Q: What does isotropic Eliashberg theory in r2SCAN give for Sc<sub>2</sub>MgO in R-3m?
A: The superconducting temperature by isotropic Eliashberg theory in r2SCAN, with any correction for spin-orbit coupling is 0.6 K.

Task: estimate the isotropic Eliashberg theory in r2SCAN result for BaRu<sub>2</sub>Ge<sub>2</sub> in Fddd.
Answer: superconducting temperature by isotropic Eliashberg theory in r2SCAN, with any correction for spin-orbit coupling 0.0 K

Task: estimate the isotropic Eliashberg theory in r2SCAN result for NiAl<sub>2</sub> in I4/mmm.
Answer: superconducting temperature by isotropic Eliashberg theory in r2SCAN, with any correction for spin-orbit coupling 0.0 K

Q: What does isotropic Eliashberg theory in r2SCAN give for B1 zirconium nitride?
A: The superconducting temperature by isotropic Eliashberg theory in r2SCAN, with any correction for spin-orbit coupling is 13.6 K.

Q: What does isotropic Eliashberg theory in r2SCAN give for trinickel silicide in Pm-3m?
A: The superconducting temperature by isotropic Eliashberg theory in r2SCAN, with any correction for spin-orbit coupling is 0.0 K.